DFT results

* Ga₃CuSr [Cmcm, #63]: r2SCAN Cu quadrupolar coupling constant C_Q (absolute value) 6.52 MHz, Cu NQR frequency ν_NQR (highest line) 3.62 MHz
* Ni₃MnLa₂P₄ [P4̄m2, #115]: r2SCAN Mn quadrupolar coupling constant C_Q (absolute value) 5.85 MHz, Mn NQR frequency ν_NQR (highest line) 1.75 MHz
* Pt₂ZnO₆ [P3̄1m, #162]: r2SCAN O quadrupolar coupling constant C_Q (absolute value) 6.21 MHz, O NQR frequency ν_NQR (highest line) 1.83 MHz
* Ti₂HfSi [Cmcm, #63]: r2SCAN Ti quadrupolar coupling constant C_Q (absolute value) 8.57 MHz, Ti NQR frequency ν_NQR (highest line) 1.81 MHz, EFG V_zz (Si) -0.73 ×10²¹ V/m², η of the EFG at Si 0.32